First-principles data

1. Sr₂SiSe₂S₂ in P2₁/m, conduction electrons: HSE06 with spin–orbit coupling maximum PF/τ at room temperature 6.0 ×10¹⁰ W/(m K² s), maximum PF/τ at 600 K 18 ×10¹⁰ W/(m K² s), maximum PF/τ at 900 K 33 ×10¹⁰ W/(m K² s)
2. Li5PaO5 in C2/m: r2SCAN E above hull 19 meV per atom, cohesive energy E_c 5.22 eV atom⁻¹, density 4.54 g/cm³, formation enthalpy with spin-orbit coupling -2.643 eV atom⁻¹
3. C₄H₈Cl₂N₈Zn in P-1: r2SCAN+rVV10 ⟨q_Bader⟩(Zn) 1.28 e, ⟨q_Bader⟩(C) 1.82 e, ⟨q_Bader⟩(N) -1.38 e, ⟨q_Bader⟩(H) 0.48 e, ⟨q_Bader⟩(Cl) -0.70 e
4. tetragonal zircon VBiO₄: rVV10 formation energy per atom -2.14 eV atom⁻¹
5. YbKSiS₄ in P2₁, at 600 kelvin: r2SCAN median phonon mean free path for heat conduction 12 nm, κ-weighted median phonon speed 2.1 km s⁻¹, median relaxation time τ of the heat carriers 4.6 ps
6. cubic BaF2 in Fm-3m, holes: HSE06 with spin–orbit coupling (remark: The holes are so heavy that they may hop rather than move in bands, which the calculation assumes) Seebeck coefficient S at T = 600 K and doping concentration 1e+18 cm⁻³ 928 μV K⁻¹, Seebeck coefficient S at T = 600 K and doping concentration 1e+19 cm⁻³ 730 μV K⁻¹, Seebeck coefficient S at T = 600 K and doping concentration 1e+20 cm⁻³ 532 μV K⁻¹, Seebeck coefficient S at T = 600 K and doping concentration 1e+21 cm⁻³ 333 μV K⁻¹
7. Li₃SbO₄ in P2/c: r2SCAN hole effective mass at 9° from [101] 1.4 m_e, hole effective mass along b 5.0 m_e, hole effective mass at 9° from [10−1] 6.8 m_e
8. CsFeS₂O₈ in P-3, at 300 kelvin: r2SCAN+U lattice thermal conductivity along the c axis within a single 100 nm grain 0.62 W/m·K
9. MgFeW2N4 in P21/m: r2SCAN Fe atomic magnetic moment μ(Fe) 3.34 μ_B
10. CuNi₃Fe₂ in P4/mmm, (110) face, 5.3 Å thick: r2SCAN magnetic moment per atom 1.37 μB per atom
11. TaCe₂S₆ in P2₁/c: r2SCAN cell volume per atom 22.4 Å³/atom
12. SnFe₆V in P4/mmm: r2SCAN modulus of the V atomic spin moment with SO coupling 1.71 μ_B, net spin magnetisation including spin-orbit coupling 12.88 μB per formula unit
13. Sc₃MgY₃S₈ in R-3m: r2SCAN elastic constant C11 159 GPa, elastic constant C12 45.0 GPa, elastic constant C13 61.7 GPa, elastic constant C33 147 GPa, elastic constant C44 73.8 GPa, elastic constant C14 -22.3 GPa
14. ZnCdMg₆O₈ in P4/mmm, conduction electrons: r2SCAN with spin–orbit coupling Seebeck coefficient S at room temperature and doping concentration 1e+18 cm⁻³ -338 μV K⁻¹, Seebeck coefficient S at room temperature and doping concentration 1e+19 cm⁻³ -156 μV K⁻¹, Seebeck coefficient S at room temperature and doping concentration 1e+20 cm⁻³ -43 μV K⁻¹
15. Ba4SeS3 in Cmmm: r2SCAN+rVV10 rms atomic displacement of barium per Cartesian direction at 0 K 0.040 Å, rms atomic displacement of selenium per Cartesian direction at 0 K 0.045 Å, rms atomic displacement of sulfur per Cartesian direction at 0 K 0.057 Å
16. Ga₂S₃ in Cmc2₁: sX-LDA calculated band gap 2.29 eV [experimental value: Ga2S3 (Cc): band gap = 3.2 eV]